DFT results

At the r²SCAN+rVV10 level, MgHgSn2As4 (0 0 1) [I-4] (a half-occupied layer of As termination above HgSn, from the bulk band edges) shows a surface electron affinity of 4.89 eV. According to r2SCAN, SrPtGe [P213] has an electric field gradient Vzz at Sr of 0.25 ×10²¹ V/m², a (Vxx − Vyy)/Vzz at the Sr site of 0.00, an unsigned quadrupole coupling constant (QCC) of Sr of 1.86 MHz, a Sr NQR frequency ν_NQR (highest line) of 0.310 MHz, an electric field gradient Vzz at Ge of 9.44 ×10²¹ V/m² and a (Vxx − Vyy)/Vzz at the Ge site of 0.00. According to r²SCAN+U, KV4O8 [C2/m] has a hydrostatic pressure coefficient of the energy gap of -6.5 meV/GPa, a computed band gap volume deformation potential of 0.93 eV, a computed V(∂Eg^dir/∂V) of 1.42 eV, a relative change in magnetic moment per unit volumetric strain, (dM/M)/(dV/V) of 0.32 and an inverse volume compressibility of 144 GPa. At the r2SCAN level, Pt9Ga2Sb [P4/mmm] shows a number of electrons in occupied 5s states per Sb atom of 1.7, an EF-referenced center of mass of the occupied Sb 5s partial DOS of -10.36 eV, a number of electrons in occupied 5p states per Sb atom of 3.0 and an EF-referenced center of mass of the occupied Sb 5p partial DOS of -6.15 eV. At the r²SCAN+SOC level, Ti3Ga (1 1 1) [Pm-3m] (6.9 Å slab) shows a work function Φ of 4.19 eV. At the r2SCAN level, La2Mg4NiAu [Amm2] shows a bulk modulus of 54 GPa. According to r²SCAN+rVV10, electron self-trapping in ordered MgTe0.5Se0.5 [P3m1] (remark: no self-trapped carrier was found) has an energy gain of the trapped state over the delocalized state of 0.00 eV. According to r2SCAN, CaGdHg2 [Fm-3m] has a max. atomic moment of 7.23 μB, a magnetization of 0.00 T, an unsigned degree of spin polarisation at EF of 0.00 % and an energetic preference for ferromagnetism over the lowest-lying alternative ordering of -27 meV per magnetic atom. At the HSE06 level, CrPdFe2Ni2 [Imm2] (remark: not the ground state; doubtful: the cell and its end members may not have kept one structure) shows a CrPdNi4–CrPdFe4 mixing energy (F-43m endmembers as reference) of -145.8 meV atom⁻¹. According to r2SCAN, Rh2ZnGa [Fm-3m] has a formation enthalpy of -0.68 eV atom⁻¹. According to r2SCAN, Ac2Ag2In [Cmmm] has an average Bader volume per Ac atom of 28.6 Å³, an average Bader volume per Ag atom of 27.0 Å³ and an average Bader volume per In atom of 37.0 Å³. At the HSE06 level, HfSH2 [R3m] shows a lowest ω_opt(Γ) (< 0 if imaginary) of 255.1 1/cm. At the PBEsol level, Sc6InN7 [Immm] shows a lowest ω_opt(Γ) (< 0 if imaginary) of 105.9 1/cm. According to r²SCAN+rVV10 with HSE06 band edges, Pm-3m ScPd3(100) on Pmc21 InGaN2(100) [wurtzite (11-20)] (remark: this method failed a lab check: a barrier's change between two metals on one substrate) has a barrier height ΦBn of 0.381 eV and a barrier height ΦBp of 1.21 eV. At the r2SCAN level, a (110)-cut slab of GdPdBi (approximately 12 Å thick) shows a magnetization M of 2.34 μB per atom. According to PET-OMAD-S+D3(BJ) (machine-learned potential), an atomically thin sheet of H3CdSI3 [P1] (thickness of 2 layers) has a cleaving energy of 0.23 J m-2. At the PET-MAD-S 1.6+D3(BJ) (machine-learned potential) level, ordered CdSe0.25Te0.75 [Pmm2] shows an average volume per atom of 32.9 Å^3/atom. According to r²SCAN shifted to the HSE06 gap, AgBO2 (silver metaborate) [Cc] has a photon energy at which the direct absorption coefficient reaches 1 μm⁻¹ of 4.52 eV, a computed blueshift of the absorption onset from the bandgap of 1.75 eV, a photon energy at which the direct absorption coefficient reaches 10 μm⁻¹ of 5.37 eV, an α_direct at λ = 589 nm of 0.00 per μm and a photovoltaic efficiency limit of a 0.5 μm film from direct optical transitions of 1.8 %. At the r2SCAN level, K3Na2AlF9 [P-3m1] shows an imaginary part of the interband dielectric function at 0.5 eV of 6.4, an imaginary part of the interband dielectric function at 0.75 eV of 1.5, an imaginary part of the interband dielectric function at 1 eV of 0.57, an imaginary part of the interband dielectric function at 1.25 eV of 0.21, an imaginary part of the interband dielectric function at 1.5 eV of 0.05 and an imaginary part of the interband dielectric function at 2 eV of 0.01. According to r²SCAN+rVV10, Ni(001) on MoN(10−10) (δ-MoN structure) has a separation work of 3.33 J m-2, a metal–substrate work of adhesion Wa (not exceeding 2σ_metal) of 3.33 J m-2, a contact angle θ of 82 deg and an interfacial separation of 1.56 Å. According to HSE06, PtHfO4 [Imma] has a computed smallest valence-to-conduction band separation at the same k-point of 2.95 eV. At the r2SCAN level, Cu2SiSe2S [Cmc21] shows an energy above the convex hull of 32 meV atom⁻¹, a cohesive energy of the solid of 3.81 eV atom⁻¹ and a volumetric mass density of 4.90 g/cm3. At the r²SCAN+rVV10 level, a K(110) coating on polar orthorhombic hafnia-type HfO2(210) (remark: this method failed a lab check: a work of adhesion's change between two substrates) shows a separation work of 0.800 J m-2, a metal–substrate work of adhesion Wa (not exceeding 2σ_metal) of 0.265 J m-2 and a contact angle θ of 0 deg. According to HSE06+SOC, hole carriers in Li5AlS4 [P21/m] has a Seebeck coefficient (1e+18 cm⁻³ doping, 600 K) of 639 μV/K, a Seebeck coefficient (1e+19 cm⁻³ doping, 600 K) of 441 μV/K, a Seebeck coefficient (1e+20 cm⁻³ doping, 600 K) of 248 μV/K and a Seebeck coefficient (1e+21 cm⁻³ doping, 600 K) of 102 μV/K.